Calculated properties

DFT (PBEsol) gives CaFeNiSi2 (space group F222) a volume of the unit cell (60 atoms) of 884.2 Å³.

hybrid DFT (HSE06) gives Mg2CdZn2Se5 (space group R3m) a unit cell volume (hexagonal axes, 30 atoms) of 766.8 Å³.

r2SCANh predicts that BaAgScTe3 (space group Cmcm) has a cell volume of 741.6 Å³ and a number of formula units Z of 4.

SCAN gives YPd2Al (space group R-3m) a cell volume (hexagonal axes) of 223.5 Å³, a number of atoms in the cell of 12 and a volume per atom of 18.62 Å³.

HSEsol gives BaCu2In2Se5 (space group P2221) a cell volume V of 502.0 Å³ and a number of atoms in the cell of 20.

MACE-MPA-0 (machine-learned potential) predicts that FeNiPt (space group Cmcm) has a volume of the unit cell (12 atoms) of 157.1 Å³.

PET-OMat-S (machine-learned potential) gives Pt3Pd3GeSi2 (space group Amm2) a unit cell volume (18 atoms) of 271.7 Å³.

DFT (r2SCAN) predicts that KCo3O6 (space group Pmm2) has a unit cell volume of 516.4 Å³ and a number of formula units Z of 4.

PBE+D3 gives NaBiBr2F2 (space group Pmma) a cell volume of 241.4 Å³ and a number of formula units Z of 2.

DFT (PBEsol) predicts that Rh2CoAgAl4 (space group R-3m) has a cell volume (hexagonal axes) of 321.0 Å³, a number of formula units Z of 3 and a volume per atom of 13.37 Å³.

DFT (PBEsol) gives In2ScN3 (space group P-3m1) a cell volume V of 72.64 Å³ and a number of atoms in the cell of 6.

DFT (r2SCAN) predicts that Ag2Rh5 (space group I4/mmm) has a volume of the conventional unit cell (14 atoms) of 205.5 Å³.

DFT (LDA) gives Li2SrGeS4 (space group I-42m) a conventional cell volume of 316.4 Å³, a number of formula units Z of 2 and a volume per atom of 19.77 Å³.

Stillinger-Weber (force field) gives Zn3HgTe4 (space group P-43m) a conventional cell volume of 236.9 Å³ and a number of formula units Z of 1.

DFT (PBEsol) gives RbCN5O2 (space group Cc) a cell volume V (36 atoms) of 546.9 Å³ and a volume per atom of 15.19 Å³.

PBE+D3(BJ) gives MgO (space group Fm-3m) a unit cell volume of 74.52 Å³ and a number of formula units Z of 4.